crystal & space group & system & functional & Seebeck coefficient α for a doping density of 1e+18/cm³ at 300 K [μV K⁻¹] & Seebeck coefficient α for a doping density of 1e+19/cm³ at 300 K [μV K⁻¹] & Seebeck coefficient α for a doping density of 1e+20/cm³ at 300 K [μV K⁻¹] & Seebeck coefficient α for a doping density of 1e+21/cm³ at 300 K [μV K⁻¹] \\
\hline
Er2 O2 Se1 & P$\bar{3}$m1 & positive charge carriers (holes) & r2SCAN with spin–orbit coupling & 485 & 290 & 124 & 36 \\